{"compound": "C14 Laves phase TiCr₂", "method": "PBE+D3", "unit cell volume (Z = 4) [Å³]": 156.2}
{"compound": "MgSn₄Se₅", "space_group": "No. 87", "method": "HSE06 hybrid DFT", "unit cell volume [Å³]": 526.2, "number of atoms in the cell": 20}
{"compound": "LuScPt2Sb2", "space_group": "P-4m2", "method": "r2SCAN meta-GGA", "unit cell volume [Å³]": 132.5, "number of formula units Z": 1, "volume per atom [Å³]": 22.09}
{"compound": "cattierite (cobalt disulfide)", "method": "r2SCAN meta-GGA", "unit cell volume [Å³]": 169.0, "number of atoms in the cell": 12, "volume per atom [Å³]": 14.08}
{"compound": "Cs₂Zn₂BiP", "space_group": "No. 187", "method": "TPSS", "unit cell volume [Å³]": 204.0, "number of atoms in the cell": 6, "volume per atom [Å³]": 34.00}
{"compound": "MnCuZnP2", "space_group": "Immm", "method": "r²SCAN+rVV10", "unit cell volume (20 atoms) [Å³]": 265.0}
{"compound": "WSbO₅", "space_group": "No. 1", "method": "r²SCAN+rVV10", "unit cell volume [Å³]": 350.3, "number of atoms in the cell": 28}
{"compound": "Zr5N6", "space_group": "C2/m", "method": "r2SCAN meta-GGA", "unit cell volume (Z = 2) [Å³]": 283.6, "volume per atom [Å³]": 12.89}
{"compound": "MgIrZn₂", "space_group": "No. 225", "method": "r2SCAN meta-GGA", "unit cell volume (Z = 4) [Å³]": 230.6}
{"compound": "Sr₂HgN₂", "space_group": "No. 139", "method": "DFT (PBEsol)", "unit cell volume [Å³]": 197.4, "number of atoms in the cell": 10}
{"compound": "MgZn4Se5", "space_group": "P3m1", "method": "r2SCAN meta-GGA", "unit cell volume (20 atoms) [Å³]": 468.6}
{"compound": "Mg3TeSe2", "space_group": "Immm", "method": "DFT (PBEsol)", "unit cell volume [Å³]": 264.9, "number of formula units Z": 2}
{"compound": "Ti8CuAgZn2", "space_group": "I4/mmm", "method": "r2SCAN meta-GGA", "unit cell volume (24 atoms) [Å³]": 387.0}
{"compound": "Y₂Cl₃I₃", "space_group": "No. 174", "method": "DFT (PBEsol)", "unit cell volume [Å³]": 237.8, "number of formula units Z": 1, "volume per atom [Å³]": 29.72}
{"compound": "C15 LaPt₂", "space_group": "No. 227", "method": "r2SCAN meta-GGA", "unit cell volume [Å³]": 478.8, "number of atoms in the cell": 24}
{"compound": "KCuAgAs₄", "space_group": "No. 22", "method": "r2SCAN meta-GGA", "unit cell volume (56 atoms) [Å³]": 1312, "volume per atom [Å³]": 23.43}